{"formula": "rhombohedral AgGeBr3", "sg": "R3c", "xc": "r2SCAN+rVV10", "ρ [g cm⁻³]": 4.75, "energy of cohesion [eV/atom]": 2.82}